First-principles data

compound  space group  functional  remark  result  observed
GaSc3K4O8  #166  DFT-r2SCAN  -  energy above hull 65 meV/atom; cohesive energy 5.28 eV/atom; density 3.82 g/cm³  -
Al2CaSiO6  #5  DFT-r2SCAN  -  energy above hull 21 meV/atom; cohesive energy 6.39 eV/atom; density 3.44 g/cm³  Al2CaSiO6 (Ca-Tschermaks, C-centered clinopyroxene, C2/c): density 3.438 g/cm³ (from unit cell)
ThCuLiSe3  #63  DFT-r2SCAN  -  energy above hull 38 meV/atom; cohesive energy 4.56 eV/atom; density 6.19 g/cm³; formation energy with spin-orbit coupling -1.391 eV/atom  -
VBa2N3  #64  DFT-r2SCAN  -  energy above hull 0.0 meV/atom; cohesive energy 5.15 eV/atom; density 5.51 g/cm³  -
PuTl2I4Br2  #12  r2SCAN+rVV10  -  energy above hull 47 meV/atom; cohesive energy 2.98 eV/atom; density 6.27 g/cm³; formation energy with spin-orbit coupling -1.035 eV/atom  -
Nb3SeIBr3Cl3  #156  r2SCAN+rVV10  -  energy above hull 0.0 meV/atom; cohesive energy 4.29 eV/atom; density 4.90 g/cm³; formation energy with spin-orbit coupling -1.299 eV/atom  -
K4MgU3N8  R-3m  DFT-r2SCAN  -  energy above hull 14 meV/atom; cohesive energy 4.80 eV/atom; density 6.40 g/cm³; formation energy with spin-orbit coupling -1.101 eV/atom  -
V5CrO12  #5  r2SCAN+U  -  energy above hull 59 meV/atom; density 3.54 g/cm³  -
AuPdAg2I6  #2  r2SCAN+rVV10  -  energy above hull 43 meV/atom; cohesive energy 2.50 eV/atom; density 6.59 g/cm³; formation energy with spin-orbit coupling -0.151 eV/atom  -
Zn3AsI3  #6  r2SCAN+rVV10  -  energy above hull 0.0 meV/atom; cohesive energy 2.30 eV/atom; density 5.09 g/cm³; formation energy with spin-orbit coupling -0.505 eV/atom  -
CuLiCs2F6  #164  DFT-r2SCAN  -  energy above hull 0.0 meV/atom; cohesive energy 3.82 eV/atom; density 4.47 g/cm³  -
K2Ca2US6  C2/m  r2SCAN+rVV10  -  energy above hull 53 meV/atom; cohesive energy 4.63 eV/atom; density 3.21 g/cm³; formation energy with spin-orbit coupling -1.852 eV/atom  -
Hg2AlSbCl4  Pbcn  r2SCAN+rVV10  -  energy above hull 0.0 meV/atom; cohesive energy 2.81 eV/atom; density 4.97 g/cm³; formation energy with spin-orbit coupling -1.154 eV/atom  -
NaCaB5O9  P21/c  DFT-r2SCAN  -  energy above hull 2 meV/atom; cohesive energy 6.45 eV/atom; density 2.64 g/cm³  density 2.601 g/cm³ (calculated from X-ray cell)
PtBa2O3  #71  DFT-r2SCAN  -  energy above hull 0.0 meV/atom; cohesive energy 5.23 eV/atom; density 8.12 g/cm³; formation energy with spin-orbit coupling -2.184 eV/atom  -
CuTm2B4O10  #14  DFT-r2SCAN  4f levels left out  energy above hull 1 meV/atom; density 6.69 g/cm³; net moment without 4f moments 1 μB per formula unit  -